Q: What does r²SCAN give for Mg3SiTe (#129)?
A: The magnetic moment is 0.00 μB/formula unit.

Q: What does r2SCAN+U give for Sr3CaMnTi3O12 (#28)?
A: The magnetic moment is 0.00 μB/formula unit.

Task: estimate the r2SCANh result for scheelite-type cesium pertechnetate.
Answer: magnetic moment 0.00 μB/formula unit

Q: What does HSE give for Ca8ZrTi7O24 (#87)?
A: The magnetic moment is 0.00 μB/formula unit.

Task: estimate the r2SCANh result for Bi3Ta12O32(AsO4) (#8).
Answer: magnetic moment 0.00 μB/formula unit

Task: estimate the r²SCAN result for LiMn3O6 (#8).
Answer: magnetic moment 0.00 μB/formula unit

Task: estimate the vdW-DF-C09 result for Au2MnF6 (#12) (remark: another spin order may be lower).
Answer: magnetic moment 3.05 μB/formula unit

Task: estimate the LDA result for hexagonal FeGe (P6/mmm) (remark: other calculations of this phase find no net moment).
Answer: magnetic moment 1.20 μB/formula unit

Q: What does r2SCAN+U give for CdCo3P8O24 (#5)?
A: The magnetic moment is 0.00 μB/formula unit.

Task: estimate the GGA-PBE result for NdMgNi4 (#216) (remark: 4f moments left out).
Answer: magnetic moment 0.00 μB/formula unit

Q: What does OFR2 give for full-Heusler Co2FeSi?
A: The magnetic moment is 5.69 μB/formula unit.

Q: What does r²SCAN give for Er2Ni2In (P4/mbm) (remark: 4f moments left out)?
A: The magnetic moment is 0.00 μB/formula unit.